With r²SCAN+D3(BJ), we obtain for LuSbO4 [#88] a lowest q = 0 optical phonon frequency ν_opt (minus sign if imaginary) of 61.48 cm-1, a mean electronic dielectric constant ε_∞ of 4.241, a direction-averaged n(0) of 2.059 and a signed birefringence (n_ε − n_ω) of -0.046.
With PET-OMat-S (machine-learned potential), we obtain for BTaO4 [#216] a lowest q = 0 optical phonon frequency ν_opt (minus sign if imaginary) of 43.67 cm-1.